Simulation summary

* Cd₂BeO₃ in Cmc2₁, no. 36, Pr at the Cd position: r²SCAN with HSE06 band edges (remark: further charges may be stable; 4f levels left out) transition level above valence band (+1/0) 2.12 eV, transition level below conduction band (+1/0) 0.03 eV
* Te₂SO₇ in Pmn2₁, no. 31, Cl at the O position, site 2a at 0 0.71 0.33: HSE (remark: The perfect crystal gains by a distortion that a defect or a carrier set off in another calculation, so it is probably unstable at 0 K, and these numbers are for the undistorted form) transition level above valence band (+1/-1) 2.98 eV, transition level below conduction band (+1/-1) 1.47 eV
* bixbyite In2O3 in Ia-3, Ga on In's site next to Zn on In's site: PBE0 transition level above valence band (0/-1) 1.39 eV
* zirconium tetrafluoride in P2₁/c, no. 14, O at the F position, site 4e at 0.01 0.04 0.71: DD-RSH-CAM transition level above valence band (+2/+1) 3.20 eV, transition level below conduction band (+2/+1) 7.99 eV, transition level above valence band (+1/0) 3.87 eV, transition level below conduction band (+1/0) 7.32 eV, transition level above valence band (0/-1) 6.29 eV, transition level below conduction band (0/-1) 4.89 eV
* amorphous lanthanum-silicon-oxygen (18.2 at.% La, 18.2 at.% Si and 63.6 at.% O), Pt at the Si position, mean over sites: HSE (remark: this method failed its lab check; a learned potential made the glass) transition level above valence band (+1/0) 1.11 eV, transition level below conduction band (+1/0) 4.72 eV, transition level above valence band (0/-1) 1.99 eV, transition level below conduction band (0/-1) 3.85 eV, transition level above valence band (-1/-2) 2.50 eV, transition level below conduction band (-1/-2) 3.33 eV
* HfSiO4 in I41/amd, P on Si's site next to Ti on Hf's site: PBE0 (remark: P_Si–Ti_Hf(-5) may not be converged) transition level above valence band (-3/-5) 7.33 eV
* α-silver antimony sulfide in C2/c, no. 15, H in an interstitial position: r²SCAN with HSE06 band edges transition level above valence band (+1/-1) 1.40 eV, transition level below conduction band (+1/-1) 0.72 eV
* La2Zr2O7 in C2/m, Al on Zr's site: HSE transition level above valence band (+2/+1) 1.00 eV, transition level below conduction band (+2/+1) 4.64 eV, transition level above valence band (+1/-1) 1.22 eV, transition level below conduction band (+1/-1) 4.42 eV
* AuGeAs in C2, no. 5, O at the As position: r²SCAN with HSE06 band edges transition level above valence band (+1/0) 0.45 eV, transition level below conduction band (+1/0) 0.00 eV
* YScO3 in Ibca, Zr on Sc's site, site 8c at 0.46 0 0.25: HSE transition level above valence band (-2/-3) 5.56 eV, transition level below conduction band (-2/-3) 0.08 eV
* Bi₆HfO₈(PO₄)₂ in C2, no. 5, Cl at the O position, site 4c at 0.14 0.46 0.41: HSE transition level above valence band (+1/-1) 3.52 eV, transition level below conduction band (+1/-1) 0.60 eV
* K2NiF4-type dicalcium silicate, Cl at the O position, site 4e at 0 0 0.16: HSE transition level above valence band (+1/0) 6.09 eV, transition level below conduction band (+1/0) 0.04 eV
* Lu₂WO₆ in P2/c, no. 13, H in an interstitial position: DD-RSH-CAM transition level above valence band (+1/0) 4.32 eV, transition level below conduction band (+1/0) 1.52 eV, transition level above valence band (0/-1) 5.41 eV, transition level below conduction band (0/-1) 0.43 eV
* CaAl2Si2-type BaMg₂As₂, vacant Ba site: HSE transition level above valence band (-1/-2) 0.37 eV, transition level below conduction band (-1/-2) 1.30 eV
* MgZn₂Se₃ in Cc, no. 9, Al at the Zn position, site 4a at 0.0 0.42 0.0: HSE transition level above valence band (+1/0) 2.75 eV, transition level below conduction band (+1/0) 0.03 eV
* rock-salt BaTe in Fm-3m, F on Te's site: r²SCAN+rVV10 with HSE06 band edges transition level above valence band (+1/0) 2.26 eV, transition level below conduction band (+1/0) 0.04 eV
* defect chalcopyrite HgAl₂Se₄, native Se interstitial: HSE transition level above valence band (+2/+1) 1.08 eV, transition level below conduction band (+2/+1) 1.33 eV, transition level above valence band (+1/0) 1.11 eV, transition level below conduction band (+1/0) 1.30 eV
* AuGaS₂ in Cc, no. 9, Ga on the S site, site 4a at 0.17 0.38 0.18: DD-RSH-CAM (remark: further charges may be stable) transition level above valence band (-1/-2) 2.28 eV, transition level below conduction band (-1/-2) 0.32 eV, transition level above valence band (-2/-3) 2.31 eV, transition level below conduction band (-2/-3) 0.29 eV
* wurtzite GaN in P63mc, Ca on Ga's site next to interstitial Ga: r²SCAN transition level above valence band (+2/0) 2.46 eV
* WMoSe2S2 in P-6m2, interstitial H: HSE transition level above valence band (+1/0) 1.21 eV, transition level below conduction band (+1/0) 0.05 eV
* Mg₂ZnSeS₂ in Cmc2₁, no. 36, vacant S site: HSE transition level above valence band (+2/0) 1.93 eV, transition level below conduction band (+2/0) 1.88 eV, transition level above valence band (0/-1) 3.77 eV, transition level below conduction band (0/-1) 0.04 eV
* anatase TiO2 in I41/amd, Mo on Ti's site: DD-RSH-CAM (remark: further charges may be stable) transition level above valence band (+2/+1) 3.04 eV, transition level below conduction band (+2/+1) 1.61 eV
* Mg₂HgZnS₄ in I4̄2m, no. 121, vacant Hg site: r²SCAN with HSE06 band edges transition level above valence band (+3/+2) 0.10 eV, transition level below conduction band (+3/+2) 2.69 eV, transition level above valence band (-1/-2) 1.62 eV, transition level below conduction band (-1/-2) 1.17 eV
* cubic Y2O3 in Ia-3, Y vacancy: r²SCAN (remark: the host may rearrange around v_Y(+1)) transition level above valence band (+1/0) 0.30 eV